Computed values

With PBEsol+DMFT, we obtain for a (111) slab of platinum (Pt) (approximately 9 Å thick, with Ni on the outermost Pt sites) an electronic heat capacity coefficient γ of 11.07 mJ/(mol K²).